rucklidgeite (PbBi2Te4), 2D form, 2-layer stack | DFT-LDA | cleavage energy 0.3 J m⁻²
InTe [P63/mmc], sheet, 3 layers | PBE+D3 | cleavage energy 0.3 J m⁻²
In2SeS [P-3m1], sheet, 3 layers | PBE+D3(BJ)-ATM | cleavage energy 0.3 J m⁻²
trigonal VSeTe [P-3m1], 2D form, 3-layer stack | PBE+D3(BJ) | cleavage energy 0.6 J m⁻²
In8Te2Se5S [Pm], sheet, 1 layer | PBE+D3(BJ) | cleavage energy 0.3 J m⁻²
rhombohedral BiSbTe3 [R3m], 2D form, 2-layer stack | PBE+D3(BJ) | cleavage energy 0.5 J m⁻²
hexagonal niobium disulfide [P63/mmc], 2D form, 2-layer stack | PBE+D3(BJ) | cleavage energy 0.6 J m⁻²
skippenite (Bi2Se2Te) [R-3m], 2D form, 1 monolayer | r²SCAN+D3(BJ) | cleavage energy 0.3 J m⁻²
SnO [Pmn21], sheet, 1 layer | DFT-LDA (remark: doubtful: it relaxed to a cell whose proportions differ from the given one's by over 8%) | cleavage energy 0.4 J m⁻²
monoclinic ordered Zr0.5Ti0.5Te2 [P2/m], 2D form, 3-layer stack | DFT-LDA | cleavage energy 0.4 J m⁻²
monoclinic ordered W0.25Mo0.75S2 [Cm], 2D form, 2-layer stack | PET-OMat-S+D3(BJ) (machine-learned potential) | cleavage energy 0.5 J m⁻²
tetragonal CuSnO2 [P4mm], 2D form, 1 monolayer | DFT-LDA (remark: doubtful) | cleavage energy 0.5 J m⁻²
orthorhombic silver nitrite [Imm2], 2D form, 2-layer stack | DFT-LDA | cleavage energy 0.4 J m⁻²
monoclinic TaWS2Te2 [Cm], 2D form, 2-layer stack | rev-vdW-DF2 | cleavage energy 0.5 J m⁻²
Pb3SnO4 [Pm], sheet, 2 layers | SevenNet-l3i5+D3(BJ) (machine-learned potential) | cleavage energy 0.4 J m⁻²
3R-tungsten disulfide [R3m], 2D form, 2-layer stack | PBE+D3(BJ) | cleavage energy 0.6 J m⁻²
monoclinic HfSn2S5Se [Cm], 2D form, 1 monolayer | r²SCAN+D3(BJ) | cleavage energy 0.3 J m⁻²
monoclinic NbSnS2Se2 [Pm], 2D form, 2-layer stack | PBE+D3(BJ) | cleavage energy 0.4 J m⁻²
MoTe2 [P21/m], sheet, 1 layer | PBE+D3(BJ) | cleavage energy 0.6 J m⁻²
Sn2SeS3 [P-3m1], sheet, 3 layers | r²SCAN+D3(BJ) | cleavage energy 0.3 J m⁻²
rhombohedral ordered AlTe0.5Se0.5 [R3m], 2D form, 2-layer stack | PET-MAD-S 1.6+D3(BJ) (machine-learned potential) | cleavage energy 0.3 J m⁻²
Ge2SSe [P21/m], sheet, 3 layers | rev-vdW-DF2 | cleavage energy 0.5 J m⁻²
rhombohedral ZnGeBr6 [R3], 2D form, 2-layer stack | PET-MAD-S 1.6+D3(BJ) (machine-learned potential) | cleavage energy 0.2 J m⁻²
ScSbSe2Te [R3m], sheet, 1 layer | PBE+D3(BJ) | cleavage energy 0.5 J m⁻²